Simulation summary

| formula | space group | system | method | remark | result |
|---|---|---|---|---|---|
| Ca2Cu5Zn5 | Pmmm | - | r²SCAN | - | absorption of a small sphere in water (400 to 700 nm) 34 μm²/μm³; absorption of a small sphere in water (700 to 1350 nm) 2.0 μm²/μm³ |
| Ba2Ag3ZnBi4 | P-4m2 | - | r2SCAN+rVV10 | - | reflectance (450 nm) 52 %; reflectance (550 nm) 50 %; reflectance (633 nm) 46 %; reflectance (650 nm) 45 % |
| Ba4CaLa3Te8 | R-3m | - | r2SCAN+rVV10 | - | band centre from the Fermi level (filled shells, Te 5s) -11.89 eV; electrons per atom (filled shells, Te 5p) 5.0; band centre from the Fermi level (filled shells, Te 5p) -3.60 eV |
| Fe2Co3Ge | P-3m1 | - | r²SCAN | - | calculated band gap 0.0 eV |
| Ti4CuAlC2 | P-6m2 | - | r²SCAN | - | absorption of a small sphere in water (400 to 700 nm) 13 μm²/μm³; absorption of a small sphere in water (700 to 1350 nm) 6.9 μm²/μm³ |
| Ca5SnS6 | C2/m | temperature: 300 K | r²SCAN | - | lattice thermal conductivity (a) 4.6 W/(m K); lattice thermal conductivity (b) 4.5 W/(m K); lattice thermal conductivity (c) 4.6 W/(m K) |
| Y2CoIn | Cmcm | - | r²SCAN | - | bulk modulus 61 GPa |
| Ca2PtZn2 | C2/m | - | r²SCAN | - | width of hyperbolic range 0.00 eV; mean interband ε2 from 800 to 2500 nm 36 |
| HfTi4Mn | C2/m | - | r²SCAN | - | lowest optical phonon at the zone centre (negative if imaginary) 113.1 cm⁻¹ |
| Nb2Co4Zn3 | C2/m | - | r²SCAN | metallic, and in good metals electrons carry most of the heat | bulk over shear modulus 2.19; longitudinal sound speed 5.54 km/s; transverse sound speed 2.95 km/s; mean sound speed 3.30 km/s; Debye temperature 415 K; minimum lattice thermal conductivity 1.1 W/(m K) |
| ordered Ta1.5Nb0.5N | P3m1 | - | PET-OMat-S (machine-learned potential) | without LO-TO splitting | highest zone-center phonon 559 cm-1 |
| Y3Au2In | P4/mmm | - | HSE | - | bulk modulus 76 GPa |
| AlBN2 | Cm | under biaxial strain of -0.5% in the (100) plane | MN15 | - | calculated band gap 5.9 eV |
| Au3Al | Immm | - | r²SCAN | - | states at Fermi level with spin-orbit coupling 0.22 per eV per atom |
| RbCrCl3 | P-1 | - | r2SCAN+U+rVV10 | - | density 3.12 g/cm³ |
| Al3N2P | Cmc21 | - | GGA-PBEsol | doubtful | hole mass (harmonic mean over directions) 0.952 m_e |
| BaSrLaHfO6 | Cm | - | DFT-LDA | - | density of states within about 0.4 eV of the Fermi level 0.936 states/eV per atom |
| Ca2Bi | I4/mmm | - | r2SCAN+rVV10 | - | thermal expansion at 300 K (a) 19.2 ppm/K; thermal expansion at 300 K (b) 19.2 ppm/K; thermal expansion at 300 K (c) 13.4 ppm/K |
| LuFe4Ge2 | Pnnm | - | r²SCAN | - | states at the Fermi level per eV per atom of its element (Lu 5d) 0.39; states at the Fermi level per eV per atom of its element (Lu 4f) 0.003; states at the Fermi level per eV per atom of its element (Fe 3d) 0.50; states at the Fermi level per eV per atom of its element (Ge 4s) 0.018; states at the Fermi level per eV per atom of its element (Ge 4p) 0.24 |
| SbAs2I9 | P1 | Ge on As's site | r2SCAN+rVV10, against HSE06's band edges | - | defect's acceptor level, above the valence-band top 0.64 eV; defect's deepest level, from the nearer band edge 0.64 eV; peak energy of the acceptor's emission 1.53 eV; defect's classical barrier to capture 1.60 eV |
| Sr3Ir4Al4 | I-43m | - | r²SCAN | - | shear modulus 43.4 GPa; Young's modulus 114 GPa; Poisson ratio 0.32; density 8.12 g/cm³; hydrostatic bulk modulus 104 GPa; universal anisotropy index 0.00 |
| RhInBi | F-43m | - | r²SCAN | - | mean Bader charge (Rh) -0.81 e; mean Bader charge (In) 0.57 e; mean Bader charge (Bi) 0.24 e |
| La2SeS2 | P-3m1 | - | r2SCAN+rVV10 and r2SCAN | - | strongest infrared line 240 cm-1; strongest infrared line's intensity 1316 km/mol; total infrared intensity 2343 km/mol; highest polar longitudinal frequency 316 cm-1 |
| K3Pu2Cl8 | Cmmm | - | r2SCAN+rVV10 | - | volume 27 Å³/atom |